Pt3CoFe2 [#123], Ni_{Co}, 25% Ni / AM05 / average DOS within approximately ±0.4 eV of the Fermi level 0.977 states/eV per atom / near-EF spin polarization -47.83 % / cell spin magnetic moment 34.38 μB / largest on-site spin moment 2.980 μB
In2Ag7Au3 [#10], Cd_{In}, 1 in 4 / DFT-PBEsol / average DOS within approximately ±0.4 eV of the Fermi level 0.318 states/eV per atom
C14H10N4S4 [#12] / HSE06+D3(BJ) / average DOS within approximately ±0.4 eV of the Fermi level 0.129 states/eV per atom
Ni3Li [#221] / DFT-HSE06 / average DOS within approximately ±0.4 eV of the Fermi level 0.449 states/eV per atom / near-EF spin polarization -62.04 % / max. Γ phonon freq. (computed cell) 457.9 cm-1 / largest on-site spin moment 0.702 μB
AgCuGa [P-6m2], neutral Ag-on-Cu antisite, 36-atom cell / DFT-HSE06 (remark: doubtful) / average DOS within approximately ±0.4 eV of the Fermi level 0.245 states/eV per atom
ZrTaN2 [#189] / DFT-r2SCAN / average DOS within approximately ±0.4 eV of the Fermi level 0.509 states/eV per atom
MoWTa2Se8 [#156] / DFT (LDA) / average DOS within approximately ±0.4 eV of the Fermi level 0.361 states/eV per atom
ScPdZn4 [F-43m], neutral Sc vacancy, 24-atom cell / DFT-r2SCAN (remark: doubtful) / average DOS within approximately ±0.4 eV of the Fermi level 0.419 states/eV per atom
Ti2Mn2Rh2GaAl [P-4m2] / N12 / average DOS within approximately ±0.4 eV of the Fermi level 0.948 states/eV per atom / near-EF spin polarization -68.43 % / largest on-site spin moment 1.058 μB
SnSi5C3Ge3 [#25], B_{C} (site 1 of 3), 1 in 12 / vdW-DF-C09 / average DOS within approximately ±0.4 eV of the Fermi level 0.119 states/eV per atom
Ga2Rh2Sr [#139], Vac_{Ga}^{×}, 25-atom cell / DFT-PBEsol / average DOS within approximately ±0.4 eV of the Fermi level 0.382 states/eV per atom
AlP2N3 [#164] / rev-vdW-DF2 / average DOS within approximately ±0.4 eV of the Fermi level 0.185 states/eV per atom